At the r²SCAN+rVV10 level, Ag2S4O13 (C2) shows a unit cell volume of 514.5 Å³, a number of formula units Z of 2 and a volume per atom of 13.54 Å³. At the EAM (force field) level, PdCo4Fe (P3m1) shows a unit cell volume of 71.57 Å³ and a number of atoms in the cell of 6.